cubic Cr4 Ge1 Te8 [F-43m]; r²SCAN+rVV10; Fermi-level DOS projected onto Cr 3d orbitals (per eV per Cr atom): 0.18; Fermi-level DOS projected onto Ge 4s orbitals (per eV per Ge atom): 0.11; Fermi-level DOS projected onto Ge 4p orbitals (per eV per Ge atom): 0.12; Fermi-level DOS projected onto Te 5s orbitals (per eV per Te atom): 0.010; Fermi-level DOS projected onto Te 5p orbitals (per eV per Te atom): 0.29
tetragonal Hf1 Rh1 Zr2 [P4/mmm]; r²SCAN; Fermi-level DOS projected onto Hf 5d orbitals (per eV per Hf atom): 0.74; Fermi-level DOS projected onto Zr 4d orbitals (per eV per Zr atom): 1.10; Fermi-level DOS projected onto Rh 4d orbitals (per eV per Rh atom): 0.60